Simulation summary

ScLaMg6 [P4/mmm] | PET-OMat-S (machine-learned potential) | unit cell volume: 196.5 Å³ | number of atoms in the cell: 8
NiSc2 [P-62m] | r2SCAN | cell volume V: 169.0 Å³ | number of formula units Z: 3
CGe5Si2 [P3m1] | PBEsol | unit cell volume: 154.4 Å³ | number of formula units Z: 1
Nb2VPd12 [I4/m] | SevenNet-0 (machine-learned potential) | unit-cell volume: 463.9 Å³ | number of atoms in the cell: 30